When C2F4 in P21/c (at 1 GPa) is calculated with HSE06+D3, the calculated minimum direct energy gap is 6.638 eV. When a (101)-oriented surface of Ba2 O4 Ta1 in I4/mmm (top layer a half layer of O, then Ba) is calculated with r²SCAN, the surface energy σ is 0.75 J/m². When C2H14Cl2CuN10O14 in P-1 is calculated with r²SCAN+rVV10, the magnetization M is 0.02 μ_B/atom. We ran r²SCAN+rVV10 on C6H8N10O10 in P-1 and found that its distance between the nearest hydrogen and nitrogen atoms is 1.02 Å, its distance between the nearest oxygen and nitrogen atoms is 1.23 Å, its distance between the nearest carbon and nitrogen atoms is 1.30 Å and its distance between the nearest carbon and oxygen atoms is 1.35 Å. When WB2(0001) [P6_3/mmc] grown on Ru7B3(10-10) [P6_3mc] is calculated with r²SCAN+rVV10, the W_sep is 5.63 J/m², the shortest film–substrate distance is 2.42 Å and the Φ(WB2) − Φ(Ru7B3) is 0.09 eV. When Ag2 Cl3 Na1 in I4/mmm is calculated with HSE06 (remark: without LO-TO splitting), the maximum zone-center phonon frequency (no LO-TO splitting) is 170 cm^-1. When La2 Mn1 Sc1 Se6 in P2_1/c is calculated with r²SCAN+rVV10, the shear modulus G is 28.7 GPa, the Young modulus is 75.2 GPa, the transverse contraction ratio is 0.31, the volumetric mass density is 5.73 g/cm³, the hydrostatic bulk modulus is 64.2 GPa and the universal anisotropy factor A_U is 0.44. We ran r²SCAN on Mg2 S3 Zn1 in Cc and found that its ΔH_f is -1.41 eV atom⁻¹. When Ag3 Mn1 Se4 Tl1 in P-43m is calculated with r²SCAN+rVV10, the site-projected magnetic moment of Tl is -0.06 μ_B, the site-projected magnetic moment of Ag is -0.06 μ_B, the site-projected magnetic moment of Mn is 3.63 μ_B and the site-projected magnetic moment of Se is -0.12 μ_B. We ran optB88-vdW on a (110)-oriented surface of Cu1 Ga1 Ni1 Rh1 in F-43m (film thickness 8.2 Å) (remark: doubtful: it includes the strain energy of another functional's geometry) and found that its surface energy σ is 1.89 J/m². We ran LDA on Ag8 In2 Pb1 Sb4 Sn1 in Cmmm (remark: doubtful) and found that its density of states within about 0.4 eV of the Fermi energy is 0.331 states/eV per atom. We ran r²SCAN on Ni1 Ti2 Zn3 in P6/mmm and found that its interband ε_2 at 3 eV is 13 and its interband ε_2 at 5 eV is 11.